Simulation summary

Fr2Rb4I5Br (C2/m)
functional: DFT-PBEsol
average electron effective mass: 0.32 m_0

rhombohedral RaGa2Br6 (R3), free-standing 2D crystal, 2L
functional: HSE06+D3(BJ)
average electron effective mass: 0.90 m_0

MgHg2Te3 (Imm2)
functional: mBJ
average electron effective mass: 0.10 m_0

monoclinic PdCrBr6 (C2/m)
functional: r²SCAN+U+rVV10
average electron effective mass: 6.60 m_0

orthorhombic C7BrF4N (Pna2_1), at a pressure of 2 GPa
functional: r²SCAN+D3(BJ)+SOC
average electron effective mass: 2.90 m_0

elpasolite (dipotassium sodium hexafluoroaluminate)
functional: DFT-r2SCAN
average electron effective mass: 0.53 m_0

triclinic C12H10Cl2HgN2O4 (P-1), at a pressure of 1 GPa
functional: r²SCAN+D3(BJ)
remark: doubtful
average electron effective mass: 3.80 m_0

Ba2PoF2 (I4/mmm)
functional: r²SCAN+rVV10
average electron effective mass: 0.67 m_0

orthorhombic Sc2LiAgS4 (Ima2)
functional: DFT-PBEsol
average electron effective mass: 0.64 m_0

tetragonal Sr2ScTaO6 (P4/mmm)
functional: DFT-r2SCAN
remark: doubtful
average electron effective mass: 0.46 m_0

Na3Tl3CoO8 (R-3m)
functional: DFT-r2SCAN
average electron effective mass: 0.96 m_0

orthorhombic CTe2 (carbon ditelluride) (Pbcn), -0.8% isotropic strain within the (001) plane
functional: r²SCAN+D3(BJ)
remark: doubtful
average electron effective mass: 0.66 m_0